Q: What does r2SCAN give for β-Ga$_2$O$_3$($\bar{2}$01) contacted by Cu?
A: The interface energy per unit area is 1.78 J/m².

Task: estimate the r2SCAN result for InGaP$_2$(001) contacted by PtSn.
Answer: interface energy per unit area 0.79 J/m²

Q: What does r2SCAN give for Si(110) contacted by V$_3$Ge?
A: The interface energy per unit area is 0.202 J/m².

Task: estimate the r2SCAN result for CdTe(110) contacted by In.
Answer: interface energy per unit area 0.09 J/m²

Q: What does r2SCAN give for Si(110) contacted by NiSi$_2$, with interfacial Te?
A: The interface energy per unit area is 1.07 J/m².

Task: estimate the r2SCAN result for Sc3In on GaN(10-10).
Answer: interface energy per unit area -3.26 J/m²

Q: What does r2SCAN give for Si(100) contacted by Mo$_3$Si, with interfacial H?
A: The interface energy per unit area is 1.39 J/m².

Task: estimate the r2SCAN result for ZnTe(001) contacted by NiSi$_2$.
Answer: interface energy per unit area 1.02 J/m²

Q: What does r2SCAN give for YPt3 on H-terminated diamond(110)?
A: The interface energy per unit area is 0.43 J/m².

Task: estimate the r2SCAN result for 4H-SiC(000$\bar{1}$) contacted by Ni$_2$In$_3$.
Answer: interface energy per unit area 1.62 J/m²

Task: estimate the r2SCAN result for Ti5Si3 on Si(111), with segregated C.
Answer: interface energy per unit area 0.40 J/m²

Task: estimate the r2SCAN result for AlN(0001) contacted by Mo$_3$S$_4$.
Answer: interface energy per unit area 2.11 J/m²

Q: What does r2SCAN give for InAlAs$_2$(110) contacted by V$_3$Rh?
A: The interface energy per unit area is 0.96 J/m².

Task: estimate the r2SCAN result for 4H-SiC(000$\bar{1}$) contacted by YNi$_5$.
Answer: interface energy per unit area 1.09 J/m²

Task: estimate the r2SCAN result for AlGaAs$_2$(001) contacted by Ir.
Answer: interface energy per unit area 0.77 J/m²

Task: estimate the r2SCAN result for GaN(10$\bar{1}$0) contacted by CaGe.
Answer: interface energy per unit area 0.71 J/m²